Computed values

compound & case & method & result \\
\hline
ferroelectric orthorhombic HfO2 & (H(i) + H(i)) complex & HSE06 & binding energy E_b (positive = bound) for H(i)⁺ + H(i)⁺ ⇌ (H(i)-H(i))²⁺ -0.11 eV; binding energy E_b (positive = bound) for H(i)⁻ + H(i)⁺ ⇌ (H(i)-H(i))⁰ 0.34 eV; binding energy E_b (positive = bound) for H(i)⁻ + H(i)⁻ ⇌ (H(i)-H(i))²⁻ 0.31 eV \\
beta-Si3N4 & (Ge(Si) + Hf(Si)) complex & HSE06 & binding energy E_b (positive = bound) for Ge(Si)⁰ + Hf(Si)⁰ ⇌ (Ge(Si)-Hf(Si))⁰ -0.06 eV; binding energy E_b (positive = bound) for Ge(Si)²⁻ + Hf(Si)⁰ ⇌ (Ge(Si)-Hf(Si))²⁻ 0.66 eV \\